| Compound | Symmetry | Case | Method | Remark | top zone-centre optical mode [cm-1] |
|---|---|---|---|---|---|
| HfSc3Ir2 | Fmm2 | on the lattice of HfSc3Co2 | SevenNet-0 (machine-learned potential) | without LO-TO splitting | 198 |
| La2Ni2SnSiP2 | P4mm | - | GGA-PBEsol | without LO-TO splitting | 446 |